DFT results

PBEsol+DMFT predicts that NiIr2 in P-3m1 (on the lattice of RuIr2) has a γ of 12.762 mJ/(mol K²).